Calculated properties

crystal; symmetry; functional; result
VTe3; Cmcm; r2SCAN+rVV10; net magnetic moment 0.00 μB per formula unit
CsTaB2O6; Amm2; r2SCAN+rVV10; net magnetic moment per f.u. 0.00 μB